Calculated properties

Q: What does PBEsol+D3 give for Na₂SrBr₄ [No. 12]?
A: The conventional cell volume (Z = 2) is 427.0 Å³.

Q: What does DFT (r2SCAN) give for SnNb₄Ge₅ [No. 160]?
A: The conventional cell volume (hexagonal axes) is 580.7 Å³ and the number of formula units Z is 3.

Task: estimate the r²SCAN+rVV10 result for Rb2LiGdBr6 [Fm-3m].
Answer: conventional cell volume 1297 Å³ and number of formula units Z 4

Q: What does DFT-PBEsol give for chalcopyrite ZnGeAs₂?
A: The conventional cell volume (16 atoms) is 358.2 Å³.

Task: estimate the DFT (r2SCAN) result for Sc₃SbTe₂ [No. 71].
Answer: conventional cell volume (12 atoms) 306.4 Å³

Q: What does DFT-PBEsol give for SiTi [No. 119]?
A: The conventional cell volume (4 atoms) is 61.86 Å³.

Task: estimate the AM05 result for MoPt2-type VPt₂ [No. 71].
Answer: conventional cell volume 84.54 Å³ and number of formula units Z 2

Q: What does DFT-PBE give for ordered Si₀.₁₂₅Ge₀.₈₇₅ [No. 25]?
A: The conventional cell volume (8 atoms) is 188.1 Å³.

Q: What does DFT-PBEsol give for Hf₃Ni₂Si₃ [No. 63]?
A: The conventional cell volume is 475.3 Å³ and the number of atoms in the cell is 32.

Q: What does GFN1-xTB (tight binding) give for PbTe [No. 194]?
A: The conventional cell volume is 120.5 Å³ and the number of atoms in the cell is 4.

Task: estimate the DFT (r2SCAN) result for BaSr₂Ag₄ [No. 71].
Answer: conventional cell volume (Z = 2) 432.7 Å³ and volume per atom 30.91 Å³

Q: What does DFT-PBEsol give for La3Ti3Al2C2 [Fmmm]?
A: The conventional cell volume is 807.5 Å³ and the number of formula units Z is 4.

Task: estimate the MACE-MPA-0 (machine-learned potential) result for TiZr₂TaSi₄ [No. 25].
Answer: conventional cell volume (Z = 1) 133.5 Å³ and volume per atom 16.69 Å³

Q: What does DFT-PBE give for NiAs-type TiSe?
A: The conventional cell volume is 68.96 Å³ and the number of atoms in the cell is 4.

Task: estimate the vdW-DF3-opt1 result for Y₂GaTe [No. 166].
Answer: conventional cell volume (hexagonal axes, Z = 3) 319.1 Å³

Task: estimate the DFT-PBEsol result for AgLaCu [No. 129].
Answer: conventional cell volume 129.3 Å³ and number of atoms in the cell 6

Task: estimate the rev-vdW-DF2 result for Hf₃SSe₃Te₂ [No. 8].
Answer: conventional cell volume (Z = 2) 473.7 Å³

Task: estimate the DFT (r2SCAN) result for Ti₃MoAl₂ [No. 164].
Answer: conventional cell volume 95.64 Å³ and number of formula units Z 1

Q: What does DFT-PBEsol give for GeZrTi₂O₈ [No. 89]?
A: The conventional cell volume (12 atoms) is 118.5 Å³.

Q: What does PET-OMat-S (machine-learned potential) give for Ba₂ZrFeO₆ [No. 225]?
A: The conventional cell volume is 564.2 Å³ and the number of atoms in the cell is 40.

Task: estimate the DFT (r2SCAN) result for ZrTaGeSn [No. 156].
Answer: conventional cell volume 337.6 Å³ and number of formula units Z 4

Q: What does r²SCAN+rVV10 give for Hg₃Te₂I₂ [No. 5]?
A: The conventional cell volume (Z = 4) is 994.8 Å³ and the volume per atom is 35.53 Å³.

Q: What does DFT (r2SCAN) give for La₂PoO₂ [No. 139]?
A: The conventional cell volume is 231.4 Å³, the number of formula units Z is 2 and the volume per atom is 23.14 Å³.

Q: What does DFT (LDA) give for SnGeS₂ [No. 123]?
A: The conventional cell volume is 83.70 Å³ and the number of formula units Z is 1.